First-principles data

1. Cs₂ZrP₂ (Ibam, no. 72): r2SCAN+rVV10 shifted to the HSE06 gap refractive index at 589 nm (along a) 3.14, refractive index at 589 nm (along b) 2.64, refractive index at 589 nm (along c) 1.95
2. SrFe2(P2O7)2 (P-1): r2SCAN+U shifted to the HSE06 gap refractive index at 589 nm (at 29° from b) 1.74, refractive index at 589 nm (at 44° from a) 1.75, refractive index at 589 nm (at 47° from a) 1.79